DFT results

| Crystal | Space group | Functional | Result |
|---|---|---|---|
| KSr2YBr8 | P2/m, No. 10 | HSE | calculated minimum vertical gap between the valence and conduction bands 5.38 eV; calculated SOC-corrected band gap 5.25 eV |
| Ba3Rh2IrO9 | R-3m | r²SCAN | enthalpy of formation -1.84 eV atom⁻¹ |